First-principles data

Calculations on 1T-SiTe$_{2}$ ([1$\bar{1}$00] axis strained uniaxially by -2.4%) with HSE06+D3(BJ) yield a Fermi velocity averaged over the Fermi surface of 5.855 10⁵ m/s, an E$_{strained}$ − E$_{unstrained}$ of 3.090 meV atom⁻¹ and a stress along the uniaxial loading direction (positive for tension) of -1.414 GPa.
With r2SCAN+rVV10, we obtain for SrLaAgTeS$_{2}$ (space group Cmcm) a V$_{zz}$(Ag) of 3.93 ×10²¹ V/m², a (V$_{xx}$ − V$_{yy}$)/V$_{zz}$ at the Ag site of 0.08, a V$_{zz}$(Sr) of -3.60 ×10²¹ V/m², a (V$_{xx}$ − V$_{yy}$)/V$_{zz}$ at the Sr site of 0.12, an abs(C$_{Q}$) for Sr of 26.5 MHz and a highest pure quadrupole resonance frequency of strontium of 4.42 MHz.
Calculations on NiRhPd (space group I4mm) with r2SCAN meta-GGA yield an imaginary dielectric function ε$_{2}$ (interband only) at 0.5 eV of 113, an imaginary dielectric function ε$_{2}$ (interband only) at 0.75 eV of 83, an imaginary dielectric function ε$_{2}$ (interband only) at 1 eV of 66, an imaginary dielectric function ε$_{2}$ (interband only) at 1.25 eV of 44, an imaginary dielectric function ε$_{2}$ (interband only) at 1.5 eV of 35 and an imaginary dielectric function ε$_{2}$ (interband only) at 2 eV of 24.
Calculations on the (001) surface plane of Rh$_{2}$MoO$_{6}$ (space group P4$_{2}$/mnm) (9.0 Å thick film) with HISS yield a surface ionization energy of 4.57 eV.
With HSE06 with spin–orbit coupling, we obtain for SrBiO3 (space group R-3c) an intrinsic electron or hole concentration at room temperature of 9e+20 per cm³, an intrinsic electron or hole concentration at 600 K of 9.4e+20 per cm³ and an intrinsic electron or hole concentration at 900 K of 1e+21 per cm³.
Calculations on I-42d ZnSnSb2(100) on F-43m CdSe(100), fit 3 with r2SCAN+rVV10 (remark: not checked against measurements) yield a valence band offset E$_{v}$(ZnSnSb$_{2}$) − E$_{v}$(CdSe) of 1.69 eV and a conduction band offset E$_{c}$(ZnSnSb$_{2}$) − E$_{c}$(CdSe) of 0.83 eV.
With r2SCAN meta-GGA, we obtain for Ti$_{5}$SiSb$_{2}$ (space group I4/mcm) a ΔH$_{f}$ of -0.70 eV atom⁻¹.
Calculations on YSbS$_{3}$ (space group P2$_{1}$/m) with r2SCAN+rVV10 yield a lattice vibrational free energy at 50 K of 34 meV atom⁻¹, a lattice vibrational free energy at 100 K of 30 meV atom⁻¹, a lattice vibrational free energy at 200 K of 13 meV atom⁻¹, a lattice vibrational free energy at 298 K of -16 meV atom⁻¹, a lattice vibrational free energy at 600 K of -144 meV atom⁻¹ and a lattice vibrational free energy at 1000 K of -374 meV atom⁻¹.
With r2SCAN meta-GGA, we obtain for MgPt$_{6}$Zn$_{5}$ (space group Immm) a R at λ = 450 nm of 52 %, a R at λ = 550 nm of 57 %, a R at λ = 633 nm of 60 % and a R at λ = 650 nm of 60 %.
Calculations on As on the Zn site in chalcopyrite ZnSiAs$_{2}$ (space group I$\bar{4}$2d) with r2SCAN with HSE06 band edges yield a full width at half maximum of the emission band at room temperature for hole capture at charge 0 of 0.40 eV.
With r2SCAN meta-GGA, we obtain for SrSi2O5 (space group Cmce) an electron Fröhlich coupling constant of 2.33, a stabilisation energy of the electron polaron of 164 meV, an electron polaron effective mass of 0.70 m_e and an effective longitudinal optical phonon frequency of 69 meV.
Calculations on B$_{2}$S$_{3}$-I with HSE06 hybrid DFT yield a calculated direct band gap of 3.50 eV.
Calculations on Bi substituting for Sc (next to 3 Ge, 10 Sc and 2 Te) in Sc10Ge3Te3 (space group P-62m) (1 in 20) with DFT (PBEsol) yield a N(E) within ~0.4 eV of E$_{F}$ of 0.800 states/eV per atom.
Calculations on a vacant S site in In$_{2}$SeS$_{2}$ (space group P$\bar{3}$m1) (at the chemical potential limit most favorable to the defect) with r2SCAN+rVV10 with HSE06 band edges (remark: further charges may be stable; By its imaginary polar vibration the perfect crystal would distort at 0 K, and these numbers are for the undistorted form) yield a defect formation enthalpy with the Fermi energy at midgap of -0.97 eV.
Calculations on YRuP (space group Pnma) with r2SCAN meta-GGA yield an average atomic basin volume of yttrium from Bader analysis of 14.1 Å^3, an average atomic basin volume of ruthenium from Bader analysis of 18.8 Å^3 and an average atomic basin volume of phosphorus from Bader analysis of 18.2 Å^3.
Calculations on VMnCo$_{2}$ (space group P4/mmm) with r2SCAN meta-GGA yield a plasma frequency ω$_{p}$ of 4.01 eV, a v$_{F}$,rms of 3.78 ×10⁵ m/s, a bulk resistivity × electron mean free path of 13.3 ×10⁻¹⁶ Ω m², a plasma frequency along the direction where it is lowest of 3.88 eV, a maximum plasma frequency of 4.26 eV and a figure of merit ρλ along the optimal transport axis of 11.4 ×10⁻¹⁶ Ω m².
Calculations on ordered Sr$_{0.75}$Ca$_{0.25}$Si$_{2}$ (space group R32) with r2SCAN meta-GGA yield a plasma frequency ω$_{p}$ of 0.86 eV, a v$_{F}$,rms of 2.14 ×10⁵ m/s, a bulk resistivity × electron mean free path of 163 ×10⁻¹⁶ Ω m², a plasma frequency along the direction where it is lowest of 0.83 eV, a maximum plasma frequency of 0.92 eV and a figure of merit ρλ along the optimal transport axis of 138 ×10⁻¹⁶ Ω m².
Calculations on Mg$_{4}$Sc$_{5}$In$_{3}$S$_{16}$ (space group R$\bar{3}$m) with r2SCAN+rVV10 yield a magnetic moment of 0.00 μB/atom.
With DFT (PBEsol), we obtain for PtAu3 (space group P4/mmm) an in-plane ρλ product of 8.388 10⁻¹⁶ Ω m² and a c-axis resistivity scaling figure of merit (ρ$_{0λ}$) of 10.52 10⁻¹⁶ Ω m².
Calculations on Zr on Y's site in spinel Y2MgS4 (space group Fd-3m) with DD-RSH-CAM (remark: further charges may be stable) yield a (+1/0) donor level above the valence band of 2.90 eV and a (+1/0) donor level below the conduction band of 0.55 eV.
With r2SCAN+rVV10, we obtain for RhPdB (space group Fdd2) a cell volume per atom of 12.0 A^3/atom.
With r2SCAN meta-GGA, we obtain for Rb(H$_{2}$SeO$_{3}$)(HSeO$_{3}$) (space group P2$_{1}$2$_{1}$2$_{1}$) a DOS effective mass m$_{d}$* of the conduction band of 9.0 m_e, a N$_{C}$ (300 K) of 6.8e+20 per cm³, an energy offset of the second conduction band from the first of 0.00 eV, an effective mass (holes) of 6.8 m_e, a m*$_{DOS}$,h of 7.8 m_e and a valence band effective density of states N$_{v}$ at room temperature of 5.4e+20 per cm³.
Calculations on PdAu$_{3}$In$_{2}$ (space group C2/m) with r2SCAN meta-GGA yield a spectral width of the hyperbolic regime of 0.00 eV and a mean imaginary part of the interband dielectric function from 800 to 2500 nm of 50.
Calculations on Sr$_{3}$Mo$_{2}$N$_{6}$ (space group Imm2) (temperature: 600 K) with r2SCAN meta-GGA yield a frequency ω at which the normalized cumulative κ$_{L}$ reaches 50% of 62 cm⁻¹ and a frequency ω at which the normalized cumulative κ$_{L}$ reaches 90% of 407 cm⁻¹.